Calculated properties

crystal  symmetry  case  method  remark  result
MnLa<sub>3</sub>N<sub>5</sub>  I4/mcm  -  r²SCAN+SOC  -  orbital magnetic moment of manganese with spins along c -0.011 μB; Mn orbital magnetic moment (spin quantization axis along a) -0.008 μB
amorphous Zn57Sn43 oxide  -  -  r²SCAN+rVV10  a learned potential made the glass  mass density (ρ) 6.214 g/cm^3; Young modulus 115.393 GPa; ⟨CN_cation⟩ 5.012; average bond length 2.034 Å; ΔE<sub>form</sub> -1.681 eV per atom
ZnY<sub>8</sub>  I4/mmm  -  r²SCAN  -  electric field gradient V<sub>zz</sub> at Zn -0.81 ×10²¹ V/m²; EFG asymmetry (Zn) 0.24; magnitude of e²qQ/h at the Zn site 2.38 MHz; highest nuclear quadrupole resonance frequency of zinc 0.706 MHz
PtCdLa<sub>2</sub>O<sub>6</sub>  R-3  +2.4% strain applied along the [1-100] axis  HSE06  -  calculated E<sub>g</sub> (direct) 3.394 eV; total energy per atom referenced to zero strain 3.035 meV atom⁻¹; uniaxial stress σ (positive in tension) 3.055 GPa
MAX-phase Ti<sub>2</sub>AlN (0001) grown on trigonal GeO<sub>2</sub> (10-11)  -  -  r²SCAN+rVV10  -  shortest nearest-neighbour distance across the interface 1.96 Å; potential step due to the interface dipole 0.65 eV
ZnMgSeS  R3m  Li at the Zn position, growth conditions giving the lowest defect formation energy  r²SCAN with HSE06 band edges  further charges may be stable  energy of defect formation with the Fermi level at the gap centre 0.10 eV
Zn<sub>2</sub>Ag<sub>2</sub>LaSr<sub>3</sub>  Cm  -  GGA-PBEsol  -  density of states within about 0.4 eV of the Fermi energy 0.861 states/eV per atom; E<sub>mix</sub> (ref. Sr<sub>2</sub>AgZn and La<sub>2</sub>AgZn, both Amm2) 23.49 meV atom⁻¹
La2ZnSi  Fm-3m  -  MS0  -  volume 25 Å^3/atom
ZnCu<sub>2</sub>Ti  Fm-3m  -  r²SCAN  -  spectral reflectance R(λ) at 450 nm 36 %; spectral reflectance R(λ) at 550 nm 44 %; spectral reflectance R(λ) at 633 nm 44 %; spectral reflectance R(λ) at 650 nm 45 %
Ce<sub>4</sub>GePo<sub>3</sub>  I4/mmm  -  r²SCAN+rVV10  -  electric field gradient V<sub>zz</sub> at Ge -4.79 ×10²¹ V/m²; EFG asymmetry (Ge) 0.00; magnitude of e²qQ/h at the Ge site 22.7 MHz; highest nuclear quadrupole resonance frequency of germanium 3.78 MHz
Cd<sub>3</sub>HgTe<sub>4</sub>  I-42m  p-type conduction  r²SCAN+SOC  The undoped crystal's own electrons and holes change the coefficient by 10 μV/K or more up to 10¹⁸ per cm³ at 600 K and up to 10¹⁹ at 900 K, and the second set's often at heavier doping and lower temperature too. Those values hang on the gap, and on giving electrons and holes the same relaxation time. r2SCAN usually makes a gap too narrow. HSE06 gives these bands a gap of 0.87 eV  thermopower S with 1e+18 carriers/cm³ at 600 K 530 uV/K; thermopower S with 1e+19 carriers/cm³ at 600 K 356 uV/K; thermopower S with 1e+20 carriers/cm³ at 600 K 173 uV/K; thermopower S with 1e+21 carriers/cm³ at 600 K 61 uV/K
Na<sub>8</sub>GeP<sub>4</sub>  Fd-3m  -  r²SCAN shifted to the HSE06 gap  -  refractive index in the long-wavelength limit 2.53; electronic contribution to the dielectric constant 6.38; 589 nm refractive index 2.72; photon energy at which the direct absorption coefficient reaches 1 μm⁻¹ 1.17 eV; calculated onset–gap separation (E<sub>onset</sub> − E<sub>gap</sub>) 0.12 eV; photon energy at which the direct absorption coefficient reaches 10 μm⁻¹ 2.30 eV
Mn<sub>2</sub>WCrTi<sub>2</sub>  P4mm  superlattice, 1/1 stacking  HSE06  -  volume 13 Å^3/atom
Cu<sub>2</sub>Cd<sub>0.25</sub>Zn<sub>0.75</sub>GeS<sub>4</sub>  Pmn2<sub>1</sub>  substitutionally disordered alloy  HSE06  -  calculated E<sub>gap</sub> 1.8 eV
AgKO  I4/mmm  -  r²SCAN  -  elastic stiffness C11 59.2 GPa; elastic stiffness C12 29.8 GPa; elastic stiffness C13 16.1 GPa; elastic stiffness C33 60.0 GPa; elastic stiffness C44 8.6 GPa; elastic stiffness C66 20.2 GPa
Ba3Mg2Cu2As4  P-3m1  -  r²SCAN  -  calculated density 5.170 g/cm^3; nearest-neighbor distance averaged over all atoms 2.812 Å; length of lattice vector a 4.405 Å; length of lattice vector c 16.96 Å; Ba-site bond distance averaged over the first neighbor shell 3.401 Å
Cd2SnSiAs4  I-4  -  an optimally tuned hybrid (PBE-based)  -  optimally tuned α<sub>SR</sub> 24.0 %; spread Ω of the Wannier function used in the optimal tuning 4.00 Å²
Ag<sub>2</sub>SrSiSe<sub>3</sub>S  P1  -  r²SCAN and r²SCAN+rVV10  signs depend on the cell's orientation  11 component of the linear electro-optic tensor r -1.93 pm/V; 43 component of the linear electro-optic tensor r 1.62 pm/V; 22 component of the linear electro-optic tensor r -1.59 pm/V; 32 component of the linear electro-optic tensor r 1.53 pm/V; 53 component of the linear electro-optic tensor r 1.09 pm/V; 21 component of the linear electro-optic tensor r 0.97 pm/V
Re<sub>2</sub>KO<sub>4</sub>F<sub>7</sub>  P2/c  -  r²SCAN+rVV10  -  elastic stiffness C11 38.5 GPa; elastic stiffness C12 13.8 GPa; elastic stiffness C13 14.8 GPa; elastic stiffness C22 38.0 GPa; elastic stiffness C23 12.2 GPa; elastic stiffness C33 40.5 GPa
Ga<sub>3</sub>BNP<sub>3</sub>  Amm2  -  r²SCAN  -  length of lattice vector a 3.500 Å; b lattice parameter 7.100 Å; length of lattice vector c 10.07 Å
FeIn2AlO6  R3  -  r²SCAN+U  -  elastic stiffness C15 5.5 GPa
Cu<sub>4</sub>RhSc  F-43m  neutral Sc on the Cu site, 24-atom cell, μ<sub>i</sub> = μ<sub>i</sub>(pure element)  MACE-MPA-0 (machine-learned potential)  -  ΔE<sub>f</sub> 0.0 eV
PdCuO<sub>2</sub>  Pmmm  -  r²SCAN  -  calculated density 7.19 g/cm^3; E<sub>hull</sub> (compound itself excluded from the hull) 47 meV atom⁻¹; cohesion energy 4.08 eV per atom; density of states at the Fermi level 0.28 per eV per atom
BiBa<sub>3</sub>RbO<sub>6</sub>  R-3c  -  r²SCAN  -  electric field gradient V<sub>zz</sub> at Rb -15.5 ×10²¹ V/m²; EFG asymmetry (Rb) 0.00; magnitude of e²qQ/h at the Rb site 50.1 MHz; highest nuclear quadrupole resonance frequency of rubidium 25.0 MHz; electric field gradient V<sub>zz</sub> at Ba -16.8 ×10²¹ V/m²; EFG asymmetry (Ba) 0.18
Ca8Mn3N8  C2/m  -  HSE06  -  calculated energy gap for one spin direction 1.68 eV
cinnabar-type HgSe  P3221  (10-10) surface, ending in Se over Hg  r²SCAN+rVV10  -  surface energy γ 0.3 J/m²
Ga<sub>3</sub>Pt<sub>4</sub>CrSr<sub>2</sub>  P-4m2  -  r²SCAN  -  magnitude of the spin contribution to the chromium magnetic moment in the presence of SOC 3.40 μB
Pb<sub>x</sub>Cd<sub>1−x</sub>S (x = 0.622)  Fm-3m  substitutionally disordered alloy  r²SCAN+rVV10  -  mixing enthalpy 23.9 meV atom⁻¹; solid-solution interaction parameter W 0.203 eV per shared site; calculated density 7.08 g/cm^3; (V − V<sub>Vegard</sub>)/V<sub>Vegard</sub> 0.5 %
NaSm2IrO6  P21/c  -  HSE06  4f moments left out  maximum absolute site-projected moment within Ir spheres 0.91 μB; maximum absolute site-projected moment within O spheres 0.17 μB
Sn<sub>2</sub>NpNaCl<sub>8</sub>  P-1  -  r²SCAN+U  -  E_above_hull 55 meV atom⁻¹; calculated density 3.57 g/cm^3
Na3VP3O9N  P213  -  r²SCAN+U  -  per-atom electron population of the occupied V(3d) states 3.1; occupied V 3d band center relative to the valence band maximum -2.23 eV; per-atom electron population of the occupied P(3p) states 1.2; occupied P 3p band center relative to the valence band maximum -6.69 eV; per-atom electron population of the occupied O(2p) states 5.1; occupied O 2p band center relative to the valence band maximum -4.16 eV
SrCaSiO<sub>4</sub> (calcium strontium orthosilicate)  P2<sub>1</sub>/c  -  PBEsol, at the ground state's structure  -  Ce(III) 5d level depth below E<sub>C</sub> (est.) 0.71 eV